Within r2SCAN with HSE06 band edges, the point defect Zr_i in cubic ZrBaO3 (remark: further charges may be stable) is found to have a trap level E_t − E_v (0/−1) of 4.29 eV, a trap depth E_c − E_t (0/−1) of 0.40 eV and a trap level E_t − E_v (−1/−2) of 4.62 eV.